DFT results

Co (0001)/rutile-structured SnO₂ (110)
functional: r2SCAN+rVV10
remark: this method failed a lab check: a work of adhesion's change between two substrates
work of separation: 1.87 J/m²
work of adhesion (at most twice the metal's surface energy): 1.87 J/m²
contact angle: 105 degrees

Pmmn Cu3Ge(001) on Immm CsO(010)
functional: r2SCAN+rVV10
remark: this method failed a lab check: work of separation
work of separation: 0.87 J/m²

GaP (110) (F4̄3m) with a ScAl₃N₄ (010) (Cm) [wurtzite (11-20)] overlayer
functional: r2SCAN+rVV10
work of separation: 1.26 J/m²
shortest distance across: 1.75 Å
interface dipole: -1.39 eV

Ba (110)/Hf-terminated orthorhombic perovskite-structured SrHfO₃ (101)
functional: r2SCAN+rVV10
remark: this method failed a lab check: a work of adhesion's change between two substrates
work of separation: 1.56 J/m²
work of adhesion (at most twice the metal's surface energy): 0.80 J/m²
contact angle: 0 degrees

BaNiF₆ (101̄0) (R3̄m) with a ScTaO₄ (010) (P2/c) overlayer
functional: r2SCAN+rVV10
work of separation: 0.60 J/m²
shortest distance across: 2.23 Å
interface dipole: 0.30 eV

bilayer NbCoTe₂
functional: r2SCAN+rVV10
remark: this method failed a lab check: work of separation
work of separation: 0.37 J/m²

YF₃ (010) (Pnma) with a Sm (0001) (P6₃/mmc) overlayer
functional: r2SCAN+rVV10
remark: this method failed a lab check: work of separation
work of separation: 0.859 J/m²

GeS (100) (Pnma) with a MgCN₂ (112̄0) (R3̄m) overlayer
functional: r2SCAN+rVV10
work of separation: 0.37 J/m²
shortest distance across: 2.91 Å
interface dipole: 0.18 eV

I4/mmm MoSi2(001) on Fm-3m MgO(100)
functional: r2SCAN+rVV10
remark: this method failed a lab check: work of separation
work of separation: 0.686 J/m²

CuAlS₂ (101) (I4̄2d) with a BN (0001) (P6₃/mmc) overlayer
functional: r2SCAN+rVV10
work of separation: 0.261 J/m²
shortest distance across: 3.13 Å
interface dipole: -0.253 eV

PbS (100) (Fm3̄m) with a ZnTe (110) (F4̄3m) overlayer, fit 2
functional: r2SCAN+rVV10
work of separation: 0.392 J/m²
shortest distance across: 2.39 Å
interface dipole: 1.09 eV

P63mc BeO(0001)B on P63/mmc WS2(0001), fit 2
functional: r2SCAN+rVV10
work of separation: 0.571 J/m²
shortest distance across: 2.29 Å
interface dipole: 0.371 eV